According to DFT (r2SCAN), Hf5RhSb2 (No. 140) has a states at Fermi level with spin-orbit coupling of 1.00 per eV per atom.
According to r²SCAN+rVV10, Y4GeBi2 (No. 122) has a states at Fermi level with spin-orbit coupling of 0.36 per eV per atom.
According to DFT (r2SCAN), Pa2H2SeS (No. 164) has a states at Fermi level with spin-orbit coupling of 0.84 per eV per atom.
According to DFT (r2SCAN), La6CoIrSn2 (No. 12) has a states at Fermi level with spin-orbit coupling of 0.62 per eV per atom.